We ran r2SCAN on the (001) surface of orthorhombic Ba₂PdPtIn₄ (Amm2) (Ba termination above 2 In and Pd and, on the other side, Ba termination above 2 In and Pt) and found that its surface energy averaged over both terminations is 0.60 J/m2 and its isotropic part of the mean tensile surface stress is 0.7 N/m.
We ran r2SCAN+rVV10 on the (105) surface of Sc5Sb4Te (Immm) and found that its surface energy σ is 0.69 J/m2.
When tetragonal FeRhAl₂ (P4/mmm) is calculated with r2SCAN, the volume-normalised absorption cross-section of a small spherical particle in water over 400–700 nm is 17 μm²/μm³ and the volume-normalised absorption cross-section of a small spherical particle in water over 700–1350 nm is 4.0 μm²/μm³.
We ran r2SCAN on Nb8Zn (I4/mmm) and found that its incompressibility is 170 GPa.
When orthorhombic perovskite ScVO₃ (ε = +1% along [010], all other strain components zero) is calculated with HSE06, the maximum local spin moment is 1.619 Bohr magnetons.
We ran r2SCAN+rVV10 on the Mössbauer hyperfine parameters of 121Sb in rhombohedral SrMgSbBr (R3̄m) and found that its antimony isomer shift referenced to InSb is 1.66 mm/s, its Sb quadrupole coupling constant is 0.35 mm/s, its EFG V_zz (Sb) is -0.79 ×10²¹ V/m² and its η_Q(Sb) is 0.00.
When tetragonal La₂FePt₃As₄ (P4̄m2) is calculated with r2SCAN, the Pt–As nearest-neighbor distance is 2.51 Å, the Fe–As nearest-neighbor distance is 2.55 Å and the La–As nearest-neighbor distance is 3.32 Å.
When orthorhombic B₃AlP₃As (Amm2) (under 3 GPa pressure) is calculated with HSE06, the lowest optical phonon frequency at Γ (imaginary shown as negative) is 66.39 cm⁻¹.
We ran r2SCAN+rVV10 on orthorhombic Y₄C₅(010) on top of orthorhombic TiSi(210), coincidence cell 4 and found that its work per unit area to separate the interface into two free surfaces is 2.26 J/m2, its shortest distance across the interface is 1.95 Å and its Φ(Y₄C₅) − Φ(TiSi) is -1.69 eV.
When La substituting for Sr in orthorhombic Sr₂ZnO₃ (Pnma) (growth environment most conducive to this defect, lattice site 4c (0.09, 0.25, 0.22)) is calculated with r2SCAN with HSE06 band edges, the charge-state +1 formation energy (E_F at the VB maximum) is -2.63 eV and the charge-state 0 formation energy (E_F at the VB maximum) is 1.64 eV.
When dilute O substituting for C in cubic dititanium carbide is calculated with r2SCAN (remark: with a chemical potential of -2.26 eV for the replaced atom), the impurity solution energy relative to its pure element is -5.82 eV.
We ran r2SCAN on tetragonal Ba₂BeN₂ (I4/mmm) (uniaxial [100] strain of +1.5%) and found that its ΔE vs. the undeformed cell is 1.221 meV/atom and its uniaxial stress (+ tensile, − compressive) is 1.273 GPa.
We ran r2SCAN with HSE06 band edges on N substituting for S in orthorhombic CaB₄S₇ (Pmn2₁) (Wyckoff position 4b at (0.24, 0.84, 0.51), most favourable chemical potential limit for the defect) (remark: further charges may be stable) and found that its charge-state +1 formation energy (E_F at the VB maximum) is 2.85 eV, its charge-state 0 formation energy (E_F at the VB maximum) is 2.65 eV and its charge-state -1 formation energy (E_F at the VB maximum) is 3.23 eV.
We ran HSE06 on trigonal Ag₃AlGa₂S₆ (P31m) (P31m chemical order, 33% hetero-pairs) and found that its density ρ is 5.042 g/cm^3, its mean nearest-neighbor separation is 2.429 Å, its a is 6.155 Å and its lattice constant c is 13.70 Å.
When rhombohedral V₂Te₃ (R3̄c) is calculated with r2SCAN, the N(E_F) is 0.74 per eV per atom.
When orthorhombic WPdB (Cmcm) is calculated with r2SCAN, the unscreened free-electron (Drude) plasma energy is 5.15 eV, the smallest principal Drude plasma energy ħω_p is 3.77 eV, the lowest volume plasmon energy E_p is 21.84 eV, the solar absorptance of an opaque sample is 39 %, the luminous transmittance T_lum for a 10 nm thin film is 16 % and the width of the energy range where the principal components of Re ε differ in sign is 0.00 eV.